First-principles data

Task: estimate the DFT (r2SCAN) result for orthorhombic BaSrCaAs₂ [Cmc2₁].
Answer: unit cell volume (20 atoms) 676.0 Å³ and volume per atom 33.80 Å³

Q: What does DFT (r2SCAN) give for hexagonal PuF₃ [P6₃/mmc]?
A: The unit cell volume is 104.5 Å³, the number of atoms in the cell is 8 and the volume per atom is 13.06 Å³.

Q: What does PET-OMat-S (machine-learned potential) give for SrAu2GaSn [Imm2]?
A: The unit cell volume is 239.2 Å³ and the number of atoms in the cell is 10.

Q: What does revPBE+D3 give for tetragonal GeO₂?
A: The unit cell volume (6 atoms) is 59.51 Å³.

Task: estimate the DFT (r2SCAN) result for Rh4Zn3Al [P4/mmm].
Answer: unit cell volume 106.0 Å³, number of atoms in the cell 8 and volume per atom 13.25 Å³

Task: estimate the MS-B86bl result for tetragonal YScInAl [P4mm].
Answer: unit cell volume (4 atoms) 92.41 Å³

Task: estimate the DFT (r2SCAN) result for CuScSe2 [Pnma].
Answer: unit cell volume 332.5 Å³ and number of formula units Z 4

Q: What does r2SCAN+rVV10 give for monoclinic Au₂ZrTe₃ [C2/m]?
A: The unit cell volume is 650.2 Å³, the number of formula units Z is 4 and the volume per atom is 27.09 Å³.

Q: What does r2SCAN+rVV10 give for orthorhombic ScCrTaO₇ [Ima2]?
A: The unit cell volume (Z = 4) is 552.4 Å³.

Q: What does rMS-RPBEl give for monoclinic HfZr₂TiS₄O₄ [C2]?
A: The unit cell volume (24 atoms) is 448.6 Å³.

Q: What does r2SCAN+U+rVV10 give for monoclinic FeHPO₄ [P2₁]?
A: The unit cell volume is 142.7 Å³, the number of formula units Z is 2 and the volume per atom is 10.19 Å³.

Q: What does MACE-MPA-0 (machine-learned potential) give for orthorhombic MoCo₅ [Cmmm]?
A: The unit cell volume (12 atoms) is 136.6 Å³.

Q: What does hybrid DFT (HSE06) give for Re4S4TeSe3 [R3m]?
A: The unit cell volume (hexagonal axes) is 696.3 Å³ and the number of atoms in the cell is 36.

Q: What does MACE-MPA-0 (machine-learned potential) give for orthorhombic CdIn₂Se₄ [Ama2]?
A: The unit cell volume is 856.6 Å³ and the number of atoms in the cell is 28.

Task: estimate the PET-OMAD-S (machine-learned potential) result for monoclinic Be₂SnGeBi₂As₂ [C2].
Answer: unit cell volume (16 atoms) 394.5 Å³

Task: estimate the PET-OMAD-S (machine-learned potential) result for triclinic In₄GaP₃As₂ [P1].
Answer: unit cell volume 253.5 Å³, number of atoms in the cell 10 and volume per atom 25.35 Å³

Task: estimate the r2SCAN+U result for Li7Fe2O9 [P1].
Answer: unit cell volume (18 atoms) 147.8 Å³ and volume per atom 8.210 Å³

Task: estimate the BEEF-vdW result for Ba2SbZnN [P4/mmm].
Answer: unit cell volume 147.9 Å³, number of atoms in the cell 5 and volume per atom 29.58 Å³

Q: What does DFT (PBE) give for Li3Ag5 [P3m1]?
A: The unit cell volume (Z = 1) is 139.4 Å³ and the volume per atom is 17.42 Å³.

Task: estimate the DFT (PBE) result for CuAlO2 [P4mm].
Answer: unit cell volume 43.74 Å³ and number of formula units Z 1

Task: estimate the DFT (PBE) result for orthorhombic K₂NaAlAs₂ [Ibam].
Answer: unit cell volume 670.9 Å³, number of formula units Z 4 and volume per atom 27.95 Å³

Task: estimate the DFT (PBEsol) result for orthorhombic Co₂Pt [Pnma].
Answer: unit cell volume 145.8 Å³, number of atoms in the cell 12 and volume per atom 12.15 Å³

Q: What does DFT (PBE) give for monoclinic Li₂ZnSi₂O₆ [P2]?
A: The unit cell volume is 141.9 Å³ and the number of atoms in the cell is 11.

Task: estimate the DFT (PBEsol) result for rhombohedral Hg₃ZnSe₂Te₂ [R3m].
Answer: unit cell volume (hexagonal axes) 722.5 Å³ and number of formula units Z 3